Calculated properties

α-Cu4Ti(121) surface, slab: large by learned potential, on a structure that it relaxed and DFT didn't => ΔE_Cl* (MLFF energy and relaxation, not DFT-relaxed) -1.90 eV, E_ads of OH (MLIP energy and geometry, no DFT relaxation) -1.29 eV, adsorption energy difference (Cl minus OH) from a machine-learning interatomic potential at its own optimized geometry without DFT reoptimization -0.61 eV